compound; space group; method; result
tetragonal NbRh3Ge2; P4/mmm; r2SCAN; "volume of the unit cell 87.08 Å³; number of formula units Z 1"
monoclinic Co2Pt2Al; C2/m; EAM (force field); volume of the unit cell (10 atoms) 133.8 Å³